## LiBaAs in P-6m2, interstitial As, in the growth that favours it most
r2SCAN+rVV10 with HSE06 band edges results
formation energy with Fermi level at valence band top (charge -1): 2.52 eV

## shcherbinaite (V2O5), H interstitial (H_i), at the allowed chemical potentials that minimize its formation energy
r2SCAN+rVV10 with HSE06 band edges results
formation energy with Fermi level at valence band top (charge +1): -2.26 eV
formation energy with Fermi level at valence band top (charge 0): 0.20 eV

## BiSnBS4 in P21, Bi vacancy (VBi), at the allowed chemical potentials that minimize its formation energy
r2SCAN+rVV10 with HSE06 band edges results
remark: further charges may be stable
formation energy with Fermi level at valence band top (charge +1): 1.29 eV
formation energy with Fermi level at valence band top (charge -1): 2.60 eV
formation energy with Fermi level at valence band top (charge -3): 4.46 eV

## Lu3Ga5O12 garnet, Sm on the Lu site (SmLu), at the allowed chemical potentials that minimize its formation energy
r2SCAN with HSE06 band edges results
formation energy with Fermi level at valence band top (charge 0): 0.11 eV

## PbTeO3 in P41, Pb on Te's site, in the growth that favours it most
r2SCAN with HSE06 band edges results
remark: further charges may be stable
formation energy with Fermi level at valence band top (charge 0): 2.51 eV
formation energy with Fermi level at valence band top (charge -2): 5.42 eV

## ferroelectric orthorhombic HfO2, Ag interstitial (Ag_i), at the allowed chemical potentials that minimize its formation energy
r2SCAN with HSE06 band edges results
remark: further charges may be stable
formation energy with Fermi level at valence band top (charge +3): 0.81 eV
formation energy with Fermi level at valence band top (charge +2): 1.68 eV
formation energy with Fermi level at valence band top (charge +1): 3.05 eV
formation energy with Fermi level at valence band top (charge 0): 7.60 eV
formation energy with Fermi level at valence band top (charge -1): 11.71 eV

## Sr3ScP3 in P21/c, S on P's site, site 4e at 0.38 0.08 0.66, in the growth that favours it most
r2SCAN+rVV10 with HSE06 band edges results
remark: further charges may be stable
formation energy with Fermi level at valence band top (charge +1): -0.85 eV
formation energy with Fermi level at valence band top (charge 0): 1.13 eV
formation energy with Fermi level at valence band top (charge -1): 3.91 eV

## GaS in P-6m2, Cl on S's site, site 2i at 2/3 1/3 0.15, in the growth that favours it most
r2SCAN+rVV10 with HSE06 band edges results
formation energy with Fermi level at valence band top (charge +1): -0.07 eV
formation energy with Fermi level at valence band top (charge 0): 1.54 eV
formation energy with Fermi level at valence band top (charge -1): 3.23 eV

## InP, Cl interstitial (Cl_i), at the allowed chemical potentials that minimize its formation energy
r2SCAN+rVV10 with HSE06 band edges results
formation energy with Fermi level at valence band top (charge +1): 1.92 eV
formation energy with Fermi level at valence band top (charge -1): 4.06 eV

## Li3Zn2SbO6 in C2/m, Zn vacancy (VZn), at the allowed chemical potentials that minimize its formation energy
r2SCAN with HSE06 band edges results
remark: further charges may be stable
formation energy with Fermi level at valence band top (charge +2): 2.57 eV
formation energy with Fermi level at valence band top (charge +1): 3.33 eV
formation energy with Fermi level at valence band top (charge 0): 4.19 eV
formation energy with Fermi level at valence band top (charge -1): 4.38 eV
formation energy with Fermi level at valence band top (charge -2): 5.66 eV

## M-YTaO4 in C2/c, Ta interstitial (Ta_i), at the allowed chemical potentials that minimize its formation energy
r2SCAN with HSE06 band edges results
remark: further charges may be stable
formation energy with Fermi level at valence band top (charge +5): -12.76 eV
formation energy with Fermi level at valence band top (charge +4): -9.58 eV
formation energy with Fermi level at valence band top (charge +3): -6.63 eV
formation energy with Fermi level at valence band top (charge +2): -3.00 eV
formation energy with Fermi level at valence band top (charge 0): 5.01 eV

## Sr2VN3 in C2/c, H interstitial (H_i), at the allowed chemical potentials that minimize its formation energy
r2SCAN with HSE06 band edges results
formation energy with Fermi level at valence band top (charge +1): -0.61 eV
formation energy with Fermi level at valence band top (charge -1): 3.48 eV

## SbPO4 in P21/m, interstitial O, in the growth that favours it most
r2SCAN+rVV10 with HSE06 band edges results
formation energy with Fermi level at valence band top (charge +1): 2.09 eV
formation energy with Fermi level at valence band top (charge 0): 2.69 eV
formation energy with Fermi level at valence band top (charge -1): 5.04 eV

## SrVO2(SeO3)F in Pbca, O vacancy, site 8c at 0.13 0.61 0.39, in the growth that favours it most
r2SCAN with HSE06 band edges results
remark: further charges may be stable
formation energy with Fermi level at valence band top (charge +2): -3.18 eV
formation energy with Fermi level at valence band top (charge +1): -1.07 eV
formation energy with Fermi level at valence band top (charge 0): 1.36 eV

## Al3O3N in R-3m, Al on the N site (AlN), at the allowed chemical potentials that minimize its formation energy
r2SCAN with HSE06 band edges results
formation energy with Fermi level at valence band top (charge +4): -5.08 eV
formation energy with Fermi level at valence band top (charge +1): 5.84 eV
formation energy with Fermi level at valence band top (charge 0): 10.43 eV
formation energy with Fermi level at valence band top (charge -1): 15.18 eV

## Ba3TiS5 in I4/mcm, Ba vacancy, site 8h at 0.16 0.66 0, in the growth that favours it most
r2SCAN+rVV10 with HSE06 band edges results
remark: further charges may be stable
formation energy with Fermi level at valence band top (charge +2): 0.28 eV
formation energy with Fermi level at valence band top (charge +1): 1.01 eV
formation energy with Fermi level at valence band top (charge 0): 1.61 eV
formation energy with Fermi level at valence band top (charge -1): 2.30 eV
formation energy with Fermi level at valence band top (charge -2): 3.06 eV

## SnPO3F in P21/c, Cl on O's site, site 4e at 0.24 0.58 0.98, in the growth that favours it most
r2SCAN+rVV10 with HSE06 band edges results
formation energy with Fermi level at valence band top (charge +1): -0.49 eV
formation energy with Fermi level at valence band top (charge 0): 2.67 eV
formation energy with Fermi level at valence band top (charge -1): 4.79 eV

## KNaSmTaO5 in P4/nmm, Mg on the Na site (MgNa), at the allowed chemical potentials that minimize its formation energy
r2SCAN with HSE06 band edges results
formation energy with Fermi level at valence band top (charge +1): -3.43 eV
formation energy with Fermi level at valence band top (charge -1): 5.99 eV

## Sn(SO3)2 in P21/c, Li interstitial (Li_i), at the allowed chemical potentials that minimize its formation energy
r2SCAN with HSE06 band edges results
formation energy with Fermi level at valence band top (charge +1): -0.98 eV

## orthorhombic ZnSiN2 in Pna21, N on Si's site, in the growth that favours it most
r2SCAN with HSE06 band edges results
formation energy with Fermi level at valence band top (charge +1): 6.80 eV
formation energy with Fermi level at valence band top (charge 0): 8.97 eV
formation energy with Fermi level at valence band top (charge -1): 12.21 eV
formation energy with Fermi level at valence band top (charge -2): 16.11 eV
formation energy with Fermi level at valence band top (charge -3): 20.76 eV

## GaAl4P5 in Imm2, Ga vacancy, in the growth that favours it most
r2SCAN with HSE06 band edges results
remark: further charges may be stable
formation energy with Fermi level at valence band top (charge -3): 8.06 eV

## MgGa2Se2S2 in R-3m, Ga vacancy (VGa), at the allowed chemical potentials that minimize its formation energy
r2SCAN+rVV10 with HSE06 band edges results
remark: further charges may be stable
formation energy with Fermi level at valence band top (charge -3): 6.83 eV

## Ag2CdSiSe2S2 in C2, Ag vacancy (VAg), at the allowed chemical potentials that minimize its formation energy
r2SCAN with HSE06 band edges results
formation energy with Fermi level at valence band top (charge 0): 0.78 eV
formation energy with Fermi level at valence band top (charge -1): 0.93 eV

## Mg2InPN4 in Pmn21, C on N's site, site 2a at 0 0.39 0.08, in equilibrium with the phases into which the crystal would decompose
r2SCAN with HSE06 band edges results
formation energy with Fermi level at valence band top (charge +1): 2.81 eV
formation energy with Fermi level at valence band top (charge 0): 3.55 eV
formation energy with Fermi level at valence band top (charge -1): 5.54 eV

## AgInTeS in Cc, Te on the S site (TeS), at the allowed chemical potentials that minimize its formation energy
r2SCAN+rVV10 with HSE06 band edges results
formation energy with Fermi level at valence band top (charge +1): 0.26 eV
formation energy with Fermi level at valence band top (charge 0): 0.00 eV

## InSe3 in P1, S on Se's site, site 1a at 0.56 0.9 0.86, in the growth that favours it most
r2SCAN+rVV10 with HSE06 band edges results
remark: further charges may be stable
formation energy with Fermi level at valence band top (charge +1): 0.06 eV
formation energy with Fermi level at valence band top (charge 0): 0.13 eV

## bixbyite Sc2O3, As on the O site (AsO), at the allowed chemical potentials that minimize its formation energy
r2SCAN with HSE06 band edges results
remark: further charges may be stable
formation energy with Fermi level at valence band top (charge +3): -3.95 eV
formation energy with Fermi level at valence band top (charge 0): 4.74 eV
formation energy with Fermi level at valence band top (charge -1): 8.22 eV

## Sr3Ga2O6 in I4/mmm, O interstitial (O_i), at the allowed chemical potentials that minimize its formation energy
r2SCAN with HSE06 band edges results
remark: further charges may be stable
formation energy with Fermi level at valence band top (charge 0): 2.25 eV
formation energy with Fermi level at valence band top (charge -1): 2.34 eV
formation energy with Fermi level at valence band top (charge -2): 3.20 eV

## GaAl2P3 in Cc, Al vacancy, site 4a at 0.5 0.08 0.5, in the growth that favours it most
r2SCAN with HSE06 band edges results
remark: further charges may be stable
formation energy with Fermi level at valence band top (charge +1): 2.50 eV
formation energy with Fermi level at valence band top (charge 0): 4.11 eV

## AgZnGaS3 in Cm, S vacancy (VS), Wyckoff site 2a, (x, y, z) = (0.5, 0, 0.7), atomic chemical potentials minimizing the defect formation energy
r2SCAN with HSE06 band edges results
remark: further charges may be stable
formation energy with Fermi level at valence band top (charge +2): 0.77 eV
formation energy with Fermi level at valence band top (charge 0): 1.45 eV

## marcasite-type RuSb2 in Pnnm, Ge on Sb's site, in the growth that favours it most
r2SCAN with HSE06 band edges results
remark: further charges may be stable
formation energy with Fermi level at valence band top (charge +1): 0.67 eV
formation energy with Fermi level at valence band top (charge 0): 0.88 eV
formation energy with Fermi level at valence band top (charge -1): 0.99 eV

## Y2Se3 in Fddd, Se vacancy, site 16e at 0.37 0.12 0.12, in the growth that favours it most
r2SCAN+rVV10 with HSE06 band edges results
remark: further charges may be stable
formation energy with Fermi level at valence band top (charge +2): -1.01 eV
formation energy with Fermi level at valence band top (charge +1): 0.35 eV